Computed values

Within r²SCAN, NiPdRuTa (space group Pmmm) is found to have a C_abs/V of a small sphere in water (400–700 nm) of 7.8 μm²/μm³ and a C_abs/V of a small sphere in water (700–1350 nm) of 2.5 μm²/μm³. Au₃Cs₄ (space group I-43d) was studied in r²SCAN, where its C_abs/V of a small sphere in water (400–700 nm) equals 3.3 μm²/μm³ and its C_abs/V of a small sphere in water (700–1350 nm) equals 17 μm²/μm³.